We ran r2SCAN on CuCo2La in R3m and found that its formation energy from the elements is 0.0 eV per atom.
When SrCuVO4(OH) in P212121 is calculated with r2SCAN, the bulk modulus is 74 GPa.
When melt-quenched amorphous Si22.1Al6.9Zr5.5O65.5 is calculated with r2SCAN+rVV10 (remark: a learned potential made the glass), the density is 2.677 g/cm^3, the elastic modulus is 64.666 GPa, the ⟨CN_cation⟩ is 4.227, the average nearest-neighbor bond length is 1.737 angstrom and the ΔE_form is -3.072 eV per atom.
When PbCe2Cl2 in P-3m1 is calculated with r2SCAN+rVV10 shifted to the HSE06 gap, the calculated absorption onset energy minus bandgap is 0.19 eV, the direct-transition absorption onset at α = 10 × 10⁴ cm⁻¹ is 1.04 eV, the absorption coefficient at 589 nm from direct transitions is 38 per μm and the limiting efficiency of a 0.5-micrometre-thick solar cell based on the direct absorption spectrum is 20.6 %.
When a (010)-oriented surface of Cs2NH5 in Cm (6.6 Å film) is calculated with PBEsol, the calculated minimum direct band gap is 2.586 eV.
When CdPb6STe6 in R3m (+0.5% biaxial strain in the (0001) plane) is calculated with PBEsol, the strain energy per atom is 0.288 meV atom⁻¹ and the average in-plane stress (tensile positive) is 0.316 GPa.
When Cr5SiB2 in I4/mcm is calculated with r2SCAN, the width of the photon-energy interval showing hyperbolic behaviour is 0.00 eV, the C* value in CIELAB colour space is 1, the L* colour parameter is 77, the colour coordinate a* is 1, the b* color value (+ yellow, − blue) is 0.0 and the minimum plasma energy over polarizations is 1.37 eV.
We ran r2SCAN on Zn3PtSr3 in C2/m and found that its ρλ along the worst axis is 38.5 ×10⁻¹⁶ Ω m².